Calculated properties

orthorhombic Al<sub>2</sub>Ba<sub>3</sub>P<sub>4</sub> (Pnma, no. 62), temperature: 600 K by r²SCAN+rVV10 -> lattice thermal conductivity 1.0 W/(m K), isotopically pure lattice thermal conductivity 1.0 W/(m K), lattice thermal conductivity in 100 nm grains 0.78 W/(m K), lattice thermal diffusivity 0.67 mm²/s, isochoric heat capacity 1.50 MJ/(m³ K), heat capacity weighted anharmonic linewidth percent of frequency 4.2
monoclinic Y<sub>4</sub>C<sub>7</sub> (P2<sub>1</sub>/c, no. 14), temperature: 600 K by DFT (r2SCAN) -> lattice thermal conductivity (a) 3.7 W/(m K), lattice thermal conductivity (b) 2.9 W/(m K), lattice thermal conductivity (c) 2.8 W/(m K)
MnTe2S6 (C2/m), at 300 K by r²SCAN+rVV10 -> lattice thermal conductivity 3.4 W/(m K), isotopically pure lattice thermal conductivity 3.4 W/(m K), lattice thermal conductivity in 100 nm grains 2.6 W/(m K), lattice thermal diffusivity 2.0 mm²/s, isochoric heat capacity 1.66 MJ/(m³ K), heat capacity weighted anharmonic linewidth percent of frequency 3.3
orthorhombic BeZnSe<sub>2</sub> (Pmn2<sub>1</sub>, no. 31), temperature: 300 K by DFT (r2SCAN) -> lattice thermal conductivity (a) 21 W/(m K), lattice thermal conductivity (b) 15 W/(m K), lattice thermal conductivity (c) 17 W/(m K)
MnTeSe4 (C2/m), at 300 K by r²SCAN+rVV10 (remark: metallic, and in good metals electrons carry most of the heat; the lattice part leaves out scattering by electrons, so may be too high) -> lattice thermal conductivity (a) 2.4 W/(m K), lattice thermal conductivity (b) 8.0 W/(m K), lattice thermal conductivity (c) 6.7 W/(m K)
cubic Lu<sub>2</sub>Ge<sub>2</sub>O<sub>7</sub>, temperature: 300 K by DFT (r2SCAN) -> lattice thermal conductivity 4.4 W/(m K), isotopically pure lattice thermal conductivity 4.4 W/(m K), lattice thermal conductivity in 100 nm grains 3.0 W/(m K), lattice thermal diffusivity 1.5 mm²/s, isochoric heat capacity 2.85 MJ/(m³ K), heat capacity weighted anharmonic linewidth percent of frequency 2.7
monoclinic YSiF<sub>7</sub> (P2<sub>1</sub>, no. 4), temperature: 300 K by DFT (r2SCAN) -> lattice thermal conductivity (a) 2.3 W/(m K), lattice thermal conductivity (b) 3.1 W/(m K), lattice thermal conductivity (c) 1.8 W/(m K)
Mn3(PO4)2 (P21/c), at 300 K by r²SCAN+U -> lattice thermal conductivity 1.7 W/(m K), isotopically pure lattice thermal conductivity 1.7 W/(m K), lattice thermal conductivity in 100 nm grains 1.6 W/(m K), lattice thermal diffusivity 0.72 mm²/s, isochoric heat capacity 2.36 MJ/(m³ K), heat capacity weighted anharmonic linewidth percent of frequency 4.0
rhombohedral Ga<sub>2</sub>Zn<sub>2</sub>O<sub>5</sub> (R3m, no. 160), temperature: 300 K by DFT (r2SCAN) -> lattice thermal conductivity 10 W/(m K), isotopically pure lattice thermal conductivity 10 W/(m K), lattice thermal conductivity in 100 nm grains 7.0 W/(m K), lattice thermal diffusivity 3.5 mm²/s, isochoric heat capacity 2.93 MJ/(m³ K), heat capacity weighted anharmonic linewidth percent of frequency 3.0
rhombohedral Sr<sub>6</sub>YGaB<sub>6</sub>O<sub>18</sub> (R-3, no. 148), temperature: 300 K by DFT (r2SCAN) -> lattice thermal conductivity 2.2 W/(m K), isotopically pure lattice thermal conductivity 2.2 W/(m K), lattice thermal conductivity in 100 nm grains 1.8 W/(m K), lattice thermal diffusivity 0.95 mm²/s, isochoric heat capacity 2.30 MJ/(m³ K), heat capacity weighted anharmonic linewidth percent of frequency 2.5
trigonal Al<sub>2</sub>CaSi<sub>2</sub>O<sub>8</sub> (P-3c1, no. 165), temperature: 600 K by DFT (r2SCAN) -> lattice thermal conductivity (a) 5.5 W/(m K), lattice thermal conductivity (b) 5.5 W/(m K), lattice thermal conductivity (c) 3.4 W/(m K)
Gd2Hf2O7 (C2/m), at 600 K by DFT (r2SCAN) -> lattice thermal conductivity (a) 3.1 W/(m K), lattice thermal conductivity (b) 2.6 W/(m K), lattice thermal conductivity (c) 2.9 W/(m K)